Computed values

## SrLa2RhO6 [P21/c]
r2SCAN shifted to the HSE06 gap results
refractive index at long wavelengths: 2.28
electronic permittivity: 5.20
refractive index at 589 nm: 2.36
birefringence at long wavelengths: 0.090
birefringence at 589 nm: 0.542
onset of direct absorption at 1 per μm: 1.88 eV

## C7H13Cl3HgN2 [Cc]
r2SCAN+rVV10 shifted to the HSE06 gap results
refractive index at long wavelengths: 1.70
electronic permittivity: 2.89
refractive index at 589 nm: 1.73
birefringence at long wavelengths: 0.123
birefringence at 589 nm: 0.132
Abbe number: 32

## ZnGaAlSe4 [I-4]
r2SCAN shifted to the HSE06 gap results
refractive index at long wavelengths: 2.47
electronic permittivity: 6.11
refractive index at 589 nm: 2.63
birefringence at long wavelengths: 0.000
birefringence at 589 nm: 0.003
Abbe number: 12

## FrTiVF6 [Imma]
r2SCAN+U shifted to the HSE06 gap results
refractive index at long wavelengths: 1.61
electronic permittivity: 2.60
refractive index at 589 nm: 1.84
birefringence at long wavelengths: 0.055
birefringence at 589 nm: 0.197
onset of direct absorption at 1 per μm: 1.95 eV

## Ba2TiS4 [I4/mmm]
r2SCAN+rVV10 shifted to the HSE06 gap results
refractive index at long wavelengths: 3.00
electronic permittivity: 9.01
refractive index at 589 nm: 3.63
birefringence at long wavelengths: 0.389
birefringence at 589 nm: 0.352
onset of direct absorption at 1 per μm: 0.86 eV

## ErYO2Se [P3m1]
r2SCAN shifted to the HSE06 gap results
refractive index at long wavelengths: 2.24
electronic permittivity: 5.00
refractive index at 589 nm: 2.31
birefringence at long wavelengths: 0.036
birefringence at 589 nm: 0.037
Abbe number: 24

## Rh3TeBr7 [P3m1]
r2SCAN+rVV10 shifted to the HSE06 gap results
refractive index at long wavelengths: 2.68
electronic permittivity: 7.20
refractive index at 589 nm: 3.19
birefringence at long wavelengths: 0.217
birefringence at 589 nm: 0.232
onset of direct absorption at 1 per μm: 2.19 eV

## BaCmF5 [C2/c]
r2SCAN shifted to the HSE06 gap results
refractive index at long wavelengths: 1.57
electronic permittivity: 2.46
refractive index at 589 nm: 1.58
birefringence at long wavelengths: 0.016
birefringence at 589 nm: 0.016
Abbe number: 98